First-principles data

crystal; symmetry; functional; remark; result
orthorhombic strontium hydroxide (Sr(OH)2); Pnma, no. 62; revPBE; it relaxed far from the starting structure; cell volume V (20 atoms) 284.2 Å³
rhombohedral KNaO8I2; R-3m, no. 166; GGA-PBEsol; -; cell volume V (hexagonal axes, 36 atoms) 613.0 Å³
tetragonal tantalum niobium oxide Ta2NbO6; P42/mnm, no. 136; GGA-PBEsol; -; cell volume V (Z = 2) 210.7 Å³
orthorhombic PdNiGeSi; Pmn21, no. 31; PET-MAD-S 1.6 (machine-learned potential); -; "cell volume V 112.8 Å³; number of atoms in the cell 8"
orthorhombic rubidium zirconium sulfide Rb2ZrS3; Cmcm, no. 63; r2SCAN+rVV10; -; "cell volume V 730.6 Å³; number of formula units Z 4"
rhombohedral Eu4SeTe3; R-3m, no. 166; GGA-PBEsol; -; "cell volume V (hexagonal axes) 744.3 Å³; number of atoms in the cell 24"
tetragonal yttrium aluminum nitride YAlN2; P4/mmm, no. 123; GGA-PBEsol; -; "cell volume V 47.64 Å³; number of atoms in the cell 4"
tetragonal strontium zirconate; I4/mcm, no. 140; PET-OMat-S (machine-learned potential); -; "cell volume V (Z = 4) 283.9 Å³; volume per atom 14.19 Å³"
orthorhombic HgCd2SSe2; Imm2, no. 44; PET-OMat-S (machine-learned potential); -; "cell volume V 346.7 Å³; number of formula units Z 2; volume per atom 28.89 Å³"
tetragonal lead zinc sulfide PbZnS2; P-4m2, no. 115; GGA-PBEsol; -; cell volume V (4 atoms) 103.4 Å³
cubic intermetallic Pt3Au; Pm-3m, no. 221; PET-OMat-S (machine-learned potential); -; "cell volume V 64.53 Å³; number of formula units Z 1; volume per atom 16.13 Å³"
rhombohedral vanadium aluminum carbide (V2AlC); R3m, no. 160; GGA-PBEsol; -; "cell volume V (hexagonal axes) 140.4 Å³; number of atoms in the cell 12"
orthorhombic In3AlSb3As; Pmmm, no. 47; PET-MAD-S 1.6 (machine-learned potential); -; cell volume V (8 atoms) 205.5 Å³
cubic tin telluride; -; GGA-PBEsol; -; cell volume V (Z = 4) 248.3 Å³
orthorhombic strontium magnesium oxide SrMg2O3; Immm, no. 71; r²SCAN; -; "cell volume V 146.3 Å³; number of atoms in the cell 12"
CaLaAs; I4/mmm; r2SCAN+rVV10; -; "cell volume V (Z = 4) 332.4 Å³; volume per atom 27.70 Å³"